crystal	space group	system	method	result
CsCuSe3U	Cmcm, orthorhombic	(100) in-plane biaxial strain of +1.5%, no out-of-plane cell relaxation	DFT-HSE06	largest on-site spin moment 1.953 Bohr magnetons
Cl3CoTl	P6_3/mmc, hexagonal	AFM ↑↑↓↓	DFT (LDA)	largest on-site spin moment 2.297 Bohr magnetons; total energy relative to the calculation initialised with parallel magnetic moments 21.24 meV per Co atom
HfSSe5V2	P3m1, trigonal	-	HSE12	largest on-site spin moment 1.420 Bohr magnetons
CuF4Ge	C2/c, monoclinic	P = 3 GPa	HISS	largest on-site spin moment 0.848 Bohr magnetons
A-Gd2O3	-	shear strain of +1.12% between the [1-100] and [0001] directions	TASK	largest on-site spin moment 6.746 Bohr magnetons